Simulation summary

PET-MAD-S 1.6 (machine-learned potential) run on LaRuSn (space group P4/nmm) finished: bulk modulus = 61 GPa
r2SCAN meta-GGA run on Sr₂PdGa₃ (space group P6̄m2) finished: calculated density = 5.38 g/cm^3, energy above the lowest-energy combination of other phases = 27 meV atom⁻¹, cohesive energy = 3.34 eV per atom, density of states at the Fermi energy = 0.64 per eV per atom
r2SCAN+rVV10 run on Pb₂CdO₂Cl₂ (space group C2/m) finished: average self-force constant of Pb = 122 N/m, average self-force constant of Cd = 139 N/m, average self-force constant of O = 141 N/m, average self-force constant of Cl = 42 N/m
r2SCAN meta-GGA run on Gd7LuO12 (space group I212121) finished: max. phonon frequency = 589 1/cm, highest zone-centre LO frequency = 580 1/cm, phonon band center = 290 1/cm, Debye temperature from the first moment of the phonon density of states = 556 K, largest phonon band gap = 29 1/cm, zero-point energy = 53.9 meV atom⁻¹
r2SCAN meta-GGA run on NaBeZnAs₂ (space group C2/m) finished: E_hull = 51 meV atom⁻¹, cohesive energy = 2.78 eV per atom, calculated density = 4.49 g/cm^3
r2SCAN+rVV10 run on orthorhombic Ti₃B₄ (001) deposited on monoclinic Sr₂Ru₃O₁₀ (110) finished: interfacial work of separation = 5.43 J m-2, shortest distance across the interface = 1.49 Å, contact potential across the interface = -1.49 eV
a photovoltaic cell's simulation (drift-diffusion, with HSE06's gap and AMSET on r2SCAN's bands) run on ordered BeSn₀.₅Si₀.₅P₂ (space group I4̄) finished: solar cell efficiency = 10.2 %, FF (solar illumination) = 79 %, Isc per watt of incident sunlight = 149 mA/W, open-circuit voltage under solar illumination = 0.87 V
DFT (PBEsol) run on L10 TiRh, +2% biaxial strain in (001), no Poisson relaxation finished: computed electronic band gap = 0.00 eV [expt.: unstrained TiRh (phase not stated): band gap 0 eV (a metal, no gap)]
G0W0+BSE run on ScYO₃ (space group R3̄) finished: lowest direct exciton binding energy = 0.963 eV, lowest bright exciton energy = 5.698 eV, RI at 589 nm (incl. excitons) = 2.016
r2SCAN+rVV10 run on SrAg₂NpBr₈ (space group P1̄) finished: electron effective mass mn* (density of states) = 7.7 m_e, effective density of states for electrons at T = 300 K = 5.4e+20 per cm³, spacing of the two lowest conduction bands in the spin channel of the CBM = 0.02 eV, energy distance to the bottom of the conduction band of opposite spin = 0.67 eV, hole effective mass = 3.5 m_e, valence-band density-of-states effective mass = 5.2 m_e
r2SCAN meta-GGA run on SrZn₁₁Al (space group C2/m) finished: elastic tensor component C11 = 131 GPa, elastic tensor component C12 = 44.8 GPa, elastic tensor component C13 = 46.2 GPa, elastic tensor component C22 = 139 GPa, elastic tensor component C23 = 47.7 GPa, elastic tensor component C33 = 140 GPa
HSE06 hybrid DFT run on bismuth fluoride (space group P6₃/mmc) finished: computed electronic band gap = 5.18 eV
r2SCAN and r2SCAN+rVV10 run on ZrP₂O₆F₂ (space group P3̄m1) finished: highest infrared-active longitudinal optical mode frequency = 1291 1/cm
PBEsol+DMFT run on RuFeCoGa (space group F4̄3m), Al on the Co site (Al_Co), 1 out of 8 finished: maximum PM-phase persistent d-shell moment = 2.662 μ_B, max. d-shell μ_inst = 2.857 μ_B
DFT (PBEsol) run on TiIn₂AlO₆ (space group R3) finished: density of states within about 0.2 eV of the Fermi energy = 0.386 states/eV per atom, spin polarization near EF = 79.26 %, maximum spin magnetic moment on a single atom = 0.530 μ_B
r2SCAN with spin–orbit coupling run on Y2HfO5 (space group Cmcm) finished: Eg (r2SCAN+SOC) = 4.74 eV
r2SCAN with spin–orbit coupling run on Ag₂SnTeSe₂ (space group Cmc2₁) (remark: The undoped crystal's own electrons and holes change the coefficient by 10 μV/K or more up to 10¹⁸ per cm³ at 300 K, up to 10¹⁹ at 600 K and up to 10²⁰ at 900 K, and the second set's often at heavier doping and lower temperature too. Those values, of which some even have their sign reversed, hang on the gap, and on giving electrons and holes the same relaxation time. r2SCAN usually makes a gap too narrow. HSE06 gives these bands a gap of 0.63 eV) finished: intrinsic σ/τ along c at 300 K = 0.040 ×10¹⁸ per Ω m s, intrinsic σ/τ along c at 600 K = 0.53 ×10¹⁸ per Ω m s, intrinsic σ/τ along c at 900 K = 1.5 ×10¹⁸ per Ω m s
r2SCAN meta-GGA run on GdRhO3 (space group Pnma) finished: E_hull = 0.0 meV atom⁻¹, cohesive energy = 5.98 eV per atom, calculated density = 8.76 g/cm^3
r2SCAN meta-GGA run on LaAuGa₄ (space group P2₁/m) finished: energy width ΔE of the hyperbolic window = 0.00 eV, average interband contribution to Im(ε) in the 800–2500 nm range = 58
r2SCAN meta-GGA run on Na₂H₂Te (space group C2/c) finished: computed lowest direct energy gap with spin–orbit effects = 3.31 eV
r2SCAN meta-GGA run on ordered CsK₀.₂₅Rb₀.₇₅Te (space group P4̄3m) finished: static dielectric constant = 5.9
LAK run on NiSnGe (space group F4̄3m) finished: atomic volume = 18.6 Å³/atom
PET-OMAD-S (machine-learned potential) run on Y₃Ir (space group Pnma), (100) surface plane, 10.7 Å thick finished: surface energy σ = 1.23 J m-2
HSE06 hybrid DFT run on C₁₁H₉F₃RuS (space group P1̄) finished: computed electronic band gap = 5.21 eV
an optimally tuned hybrid (PBE-based) run on tungsten diselenide (space group P6₃mc) finished: tuned percentage of short-range HF exchange = 10.1 %, WF spread Ω for the orbital used to tune the hybrid = 4.41 Å²
PET-OMat-S (machine-learned potential) run on TiPdGe (space group F-43m), +0.75% biaxial strain in the (110) plane finished: ΔE vs. the undeformed cell = 1.396 meV atom⁻¹, average of the two in-plane principal stresses (tension taken as positive) = 1.666 GPa
DFT (PBEsol) run on Tl2CSe3 (space group C2/c) finished: computed electronic band gap = 1.02 eV
r2SCAN+rVV10 run on KFe(CO)₃(CN)₃ (space group R3̄) finished: vib. free energy (50 K) = 104 meV atom⁻¹, vib. free energy (100 K) = 101 meV atom⁻¹, vib. free energy (200 K) = 87 meV atom⁻¹, vib. free energy (298 K) = 66 meV atom⁻¹, vib. free energy (600 K) = -30 meV atom⁻¹, vib. free energy (1000 K) = -207 meV atom⁻¹
r2SCAN meta-GGA run on Hf₆GeSb₂ (space group P6̄2m) finished: optical absorption per unit volume of a small spherical particle in water between 400 and 700 nm = 17 μm²/μm³, optical absorption per unit volume of a small spherical particle in water between 700 and 1350 nm = 3.4 μm²/μm³
r2SCAN meta-GGA run on wurtzite zinc(II) oxide (space group P6₃mc), P hopping between interstitial positions, +5 charge state (remark: r2SCAN's barrier changed by +0.45 eV from the smaller supercell to the larger, so it may not be converged in the cell's size; In r2SCAN another form that isn't compact lies up to 0.2 eV below the one that the barrier counts from) finished: Em (3D) = 2.78 eV
r2SCAN meta-GGA run on monoclinic calcium gallate, (100) surface plane finished: surface energy σ = 1.16 J m-2
r2SCAN+U+rVV10 run on MoN₂F₅ (space group Immm) finished: vib. free energy (50 K) = 62 meV atom⁻¹, vib. free energy (100 K) = 57 meV atom⁻¹, vib. free energy (200 K) = 38 meV atom⁻¹, vib. free energy (298 K) = 10 meV atom⁻¹, vib. free energy (600 K) = -115 meV atom⁻¹, vib. free energy (1000 K) = -334 meV atom⁻¹